Simulation summary

Task: estimate the GGA-PBEsol result for La3Zn2Ga (Cmmm, no. 65).
Answer: cell volume V (Z = 2) 303.0 Å³ and volume per atom 25.25 Å³

Task: estimate the r2SCAN+rVV10 result for Lu2SbPO8 (P-42m).
Answer: cell volume V (12 atoms) 134.7 Å³ and volume per atom 11.23 Å³

Task: estimate the rMS-RPBEl result for Rb2Ag2TiSe4 (C222, no. 21).
Answer: cell volume V (Z = 2) 561.5 Å³

Task: estimate the r2SCAN+U result for K3CoO4 (C2/m, no. 12).
Answer: cell volume V 552.3 Å³ and number of atoms in the cell 32

Task: estimate the GGA-PBEsol result for TiSe2 (P21/c).
Answer: cell volume V (Z = 4) 241.8 Å³

Task: estimate the DFT-LDA result for CdHfN2 (R-3m, no. 166).
Answer: cell volume V (hexagonal axes, Z = 3) 146.3 Å³

Q: What does SevenNet-l3i5 (machine-learned potential) give for VHfTaO6 (P4_2nm, no. 102)?
A: The cell volume V (Z = 2) is 214.7 Å³.

Q: What does GGA-PBEsol give for NaCsClI (P4/mmm)?
A: The cell volume V is 170.7 Å³ and the number of formula units Z is 1.

Task: estimate the GGA-PBEsol result for IrPd2Ge4 (P-1, no. 2).
Answer: cell volume V 113.5 Å³, number of formula units Z 1 and volume per atom 16.21 Å³

Q: What does r2SCAN meta-GGA give for SrPd4P6 (C2/c, no. 15)?
A: The cell volume V (44 atoms) is 765.6 Å³.

Task: estimate the TM result for CrIr (P-6m2).
Answer: cell volume V (Z = 1) 25.52 Å³

Task: estimate the r2SCAN meta-GGA result for Al2Cu (Pmmm, no. 47).
Answer: cell volume V 85.28 Å³ and number of formula units Z 2

Q: What does AM05 give for SrMn2Si2 (Fmmm, no. 69)?
A: The cell volume V is 338.3 Å³ and the number of atoms in the cell is 20.

Task: estimate the r2SCAN meta-GGA result for Sc2PdGe2 (P4/mbm, no. 127).
Answer: cell volume V 178.5 Å³, number of atoms in the cell 10 and volume per atom 17.85 Å³

Q: What does GGA-PBEsol give for BaSnN (P4_2/mmc, no. 131)?
A: The cell volume V is 143.0 Å³ and the number of atoms in the cell is 6.

Q: What does BLYP give for calcite (calcium carbonate)?
A: The cell volume V (hexagonal axes) is 389.5 Å³, the number of formula units Z is 6 and the volume per atom is 12.98 Å³.